Simulation summary

Formula	Symmetry	Functional	Remark	Total magnetic moment per formula unit [μB]
LiSr2MgRh	P21/m	r²SCAN	-	0.00
BaAgVTe3	P21/m	r2SCAN+rVV10	-	2.01
LuYCl6	No. 9	r2SCAN+rVV10	-	0.00
Fe2CoPd	No. 187	vdW-DF	another spin order may be lower	7.32